| formula | space group | case | method | DOS within ~0.4 eV of E$_F$ [states/eV per atom] |
|---|---|---|---|---|
| ScCo$_2$C | P6$_2$22, no. 180 | at 7.5 GPa | r2SCAN | 0.788 |